{"compound": "In8As7Sb", "space_group": "I-42m", "system": "Sn atom occupying an In lattice site (next to 3 As and 1 Sb), 1-in-16 replacement", "method": "optPBE-vdW", "calculated gap between filled and empty levels [eV]": 0.000}
{"compound": "In3N2P", "space_group": "Cc", "system": "As atom occupying a P lattice site, 1-in-6 replacement", "method": "HSE06 hybrid DFT", "calculated gap between filled and empty levels [eV]": 0.172}
{"compound": "Ti3SiO8", "space_group": "Pm", "system": "neutral vacancy on the Ti sublattice (site 1 of 3), 24 atoms/cell", "method": "HSE06 hybrid DFT", "calculated gap between filled and empty levels [eV]": 1.063, "net spin moment of the cell [μB]": 2, "largest spin moment on one atom [μB]": 0.759}
{"compound": "diamond-cubic Ge", "space_group": "Fd-3m", "method": "GFN1-xTB (tight binding)", "calculated gap between filled and empty levels [eV]": 0.000}
{"compound": "Pb2Sn2SSe3", "space_group": "P4mm", "system": "Bi substituting for Se (site 2 of 3), 1 in 12", "method": "HSE06 hybrid DFT", "calculated gap between filled and empty levels [eV]": 0.000}
{"compound": "AlGa3P3Sb", "space_group": "P3m1", "method": "optPBE-vdW", "calculated gap between filled and empty levels [eV]": 0.000}
{"compound": "WCo2Si3", "space_group": "P-4m2", "system": "neutral antisite Co on the Si sublattice (site 2 of 3), 24 atoms/cell", "method": "HSE06 hybrid DFT", "remark": "doubtful: the moment doesn't fit the electron count, so bands are partly filled on this k-mesh", "calculated gap between filled and empty levels [eV]": 0.000, "net spin moment of the cell [μB]": 2.75, "largest spin moment on one atom [μB]": 2.328}
{"compound": "In2Ga4As5Sb", "space_group": "C2", "system": "neutral As vacancy (site 2 of 3), 24-atom cell", "method": "HSE06 hybrid DFT", "calculated gap between filled and empty levels [eV]": 0.000}
{"compound": "Sn2Cd2AsSb3", "space_group": "C2", "method": "HSE06 hybrid DFT", "calculated gap between filled and empty levels [eV]": 0.177}